Calculated properties

Crystal  Symmetry  Theory  Bulk modulus [GPa]  observed
Ba2SnS3F2  Pnma, #62  DFT (r2SCAN)  43  -
K2Zr2O5  Pnna  DFT (r2SCAN)  89  -
MoRu5Ga4  P4/mmm, #123  DFT (r2SCAN)  237  -
Th4Ge3Sb  Cmmm, #65  DFT (r2SCAN)  89  -
NaLa2Se3  P-3m1, #164  r2SCAN+rVV10  47  -
Ca3Ag3SiP2  P-62m  DFT (r2SCAN)  72  -
MgSb2(PO4)2(OH)2  P1, #1  DFT (r2SCAN)  34  -
Ca2AlO3Cl  P4/nmm, #129  r2SCAN+rVV10  72  -
VCoPt6  P4/mmm  DFT (r2SCAN)  252  -
Nb4Mn6BeZn  P-3m1  DFT (r2SCAN)  103  -
siderite (FeCO3)  -  rVV10, under hydrostatic pressure  112  bulk modulus = 117 GPa
ScNi4Al8  I4/mmm, #139  DFT (r2SCAN)  139  -
Na2TlBiI4Br2  P1  DFT (PBEsol)  14  -
CsMgRhCl6  P312, #149  DFT (PBEsol)  20  -
Mn5B6  Cmmm, #65  DFT (r2SCAN)  246  -
Ba3Sr3As4P2  P-62m, #189  r2SCAN+rVV10  42  -
Sc2BiP  P63/mmc, #194  DFT (r2SCAN)  80  -
TiGeSi  C2/c, #15  DFT (r2SCAN)  135  -
delta-Ni2Si  -  revTPSS  231  bulk modulus = 147 GPa (orthorhombic Pbnm, x-ray diffraction)
NiIn2O4  Imma  r2SCAN+U  168  -
Ba3Al2HfO8  P-3m1  DFT (r2SCAN)  112  -
Sc3CuC2  P63/mmc, #194  DFT (r2SCAN)  96  -
FePdAl2  Fm-3m  DFT (LDA)  182  -
Be2Mo2BN5  R3m  DFT (r2SCAN)  304  -
BaCaCuF6  Imma, #74  DFT (r2SCAN)  73  -
ordered Sc0.8Ga0.2N  R-3m, #166  PET-MAD-S 1.6 (machine-learned potential)  212  -
C6H4KN3O3S  P212121, #19  r2SCAN+rVV10  21  -
Al4Se3S2  C2/m, #12  r2SCAN+rVV10  67  -
CaCeSc4Nb6O24  P-1, #2  DFT (r2SCAN)  148  -
MnSn4Te5  I4, #79  r2SCAN+rVV10  42  -
NbC  P-6m2, #187  PET-MAD-S 1.6 (machine-learned potential)  227  NbC (Fm-3m): bulk modulus = 296 GPa
Ba2La2Bi3  P213, #198  r2SCAN+rVV10  38  -